Crystal & Space group & Method & Result \\
\hline
pyrite-type palladium pernitride & - & r²SCAN & main component V_zz of the EFG tensor at N -2.07 ×10²¹ V/m²; electric field gradient asymmetry η at the nitrogen nucleus 0.00; magnitude of C_Q(N) 1.03 MHz; highest N NQR frequency 0.769 MHz \\
Mg₆AgIn₂ & #189 & r²SCAN & main component V_zz of the EFG tensor at Ag 4.36 ×10²¹ V/m²; electric field gradient asymmetry η at the silver nucleus 0.00; main component V_zz of the EFG tensor at In 13.0 ×10²¹ V/m²; electric field gradient asymmetry η at the indium nucleus 0.00; magnitude of C_Q(In) 243 MHz; highest In NQR frequency 40.5 MHz \\
BiIn₃S₆ & #11 & r2SCAN+rVV10 & main component V_zz of the EFG tensor at Bi -16.6 ×10²¹ V/m²; electric field gradient asymmetry η at the bismuth nucleus 0.09; magnitude of C_Q(Bi) 169 MHz; highest Bi NQR frequency 28.2 MHz \\
SrRhH₅ & #57 & r²SCAN & main component V_zz of the EFG tensor at Sr -0.59 ×10²¹ V/m²; electric field gradient asymmetry η at the strontium nucleus 0.48; magnitude of C_Q(Sr) 4.38 MHz; highest Sr NQR frequency 0.716 MHz; main component V_zz of the EFG tensor at Rh -10.1 ×10²¹ V/m²; electric field gradient asymmetry η at the rhodium nucleus 0.10 \\
BaLaCuS₃ & #62 & r²SCAN & main component V_zz of the EFG tensor at Ba 2.56 ×10²¹ V/m²; electric field gradient asymmetry η at the barium nucleus 0.05; magnitude of C_Q(Ba) 14.6 MHz; highest Ba NQR frequency 7.31 MHz; main component V_zz of the EFG tensor at La -3.67 ×10²¹ V/m²; electric field gradient asymmetry η at the lanthanum nucleus 0.75 \\
MgPt₉Ga₂ & #123 & r²SCAN & main component V_zz of the EFG tensor at Mg 0.04 ×10²¹ V/m²; main component V_zz of the EFG tensor at Ga -0.05 ×10²¹ V/m²; electric field gradient asymmetry η at the gallium nucleus 0.00; magnitude of C_Q(Ga) 0.200 MHz; highest Ga NQR frequency 0.100 MHz \\
KTl2ReF8 & P2/m & r²SCAN & main component V_zz of the EFG tensor at K -3.30 ×10²¹ V/m²; electric field gradient asymmetry η at the potassium nucleus 0.49; magnitude of C_Q(K) 4.81 MHz; highest K NQR frequency 2.50 MHz; main component V_zz of the EFG tensor at Tl 26.7 ×10²¹ V/m²; electric field gradient asymmetry η at the thallium nucleus 0.88 \\
Pd₃S & #63 & r²SCAN & main component V_zz of the EFG tensor at S 3.94 ×10²¹ V/m²; electric field gradient asymmetry η at the sulfur nucleus 0.82; magnitude of C_Q(S) 6.61 MHz; highest S NQR frequency 3.65 MHz \\
La₂BiInO₇ & #74 & r²SCAN & main component V_zz of the EFG tensor at Bi 28.2 ×10²¹ V/m²; electric field gradient asymmetry η at the bismuth nucleus 0.35; magnitude of C_Q(Bi) 287 MHz; highest Bi NQR frequency 47.4 MHz; main component V_zz of the EFG tensor at In 10.6 ×10²¹ V/m²; electric field gradient asymmetry η at the indium nucleus 0.85 \\
La₃Rh₄Bi₂Sb₂ & #164 & r²SCAN & main component V_zz of the EFG tensor at Bi -18.9 ×10²¹ V/m²; electric field gradient asymmetry η at the bismuth nucleus 0.00; magnitude of C_Q(Bi) 193 MHz; highest Bi NQR frequency 32.2 MHz; main component V_zz of the EFG tensor at Sb 8.43 ×10²¹ V/m²; electric field gradient asymmetry η at the antimony nucleus 0.00 \\
NaAl(CO3)(OH)2 & Imma & r²SCAN & main component V_zz of the EFG tensor at Na -1.49 ×10²¹ V/m²; electric field gradient asymmetry η at the sodium nucleus 0.44; magnitude of C_Q(Na) 3.75 MHz; highest Na NQR frequency 1.94 MHz; main component V_zz of the EFG tensor at Al 1.77 ×10²¹ V/m²; electric field gradient asymmetry η at the aluminum nucleus 0.34 \\
CsYS₄ & #125 & r2SCAN+rVV10 & main component V_zz of the EFG tensor at Cs -13.2 ×10²¹ V/m²; electric field gradient asymmetry η at the cesium nucleus 0.00; magnitude of C_Q(Cs) 1.09 MHz; highest Cs NQR frequency 0.234 MHz; main component V_zz of the EFG tensor at Y 2.05 ×10²¹ V/m²; electric field gradient asymmetry η at the yttrium nucleus 0.00 \\